When Mg2Co12P7 (P-6) is calculated with r2SCAN meta-GGA, the small-sphere absorption in water over the 400–700 nm range is 15 μm²/μm³ and the small-sphere absorption in water over the 700–1350 nm range is 4.1 μm²/μm³.
We ran r²SCAN+rVV10 with HSE06 band edges on a N dopant on an O site (N_O) in sodium dipotassium citrate (P-1) (site 2i at 0.41 0.09 0.2, in equilibrium with the phases into which the crystal would decompose) and found that its ΔH_f (E_F = E_VBM + E_g/2) is 2.40 eV.
We ran r²SCAN + SOC on MnAu6Al (I4/mmm) and found that its μ_orb of Al (spins ∥ a) is 0.000 μB.
When Na2AuGaF6 (C2/m) (on the lattice of Ag2AuGaF6) is calculated with DFT (PBEsol) (remark: doubtful), the hole effective mass m_h* harmonically averaged over directions is 4.289 m_0.
We ran r2SCAN meta-GGA on CoRh2Zn (P4/mmm) and found that its average QTAIM charge of Co is 0.50 e, its average QTAIM charge of Rh is -0.46 e and its average QTAIM charge of Zn is 0.42 e.
When amorphous Zr32B29Ti24Ni15 is calculated with r2SCAN meta-GGA (remark: a learned potential made the glass), the volumetric mass density is 5.963 g/cm3 and the energy of formation is -0.329 eV per atom.
We ran r²SCAN+rVV10 on La2Br5 (P21/m) (at 300 K) and found that its 50% thermal conductivity accumulation frequency is 30 cm⁻¹ and its 90% thermal conductivity accumulation frequency is 82 cm⁻¹.
When Mg5Zn4Ga (P4/mmm) is calculated with r2SCAN meta-GGA, the unscreened free-carrier plasma energy ħω_p is 8.43 eV, the minimum principal-axis bare plasma energy ħω_p,min is 8.09 eV, the lowest plasmon excitation energy is 12.13 eV, the plasmonic FOM (−Re ε/Im ε) at 633 nm is 3.6, the solar absorptance of an opaque sample is 13 % and the luminous transmittance of a 10 nm thick film is 28 %.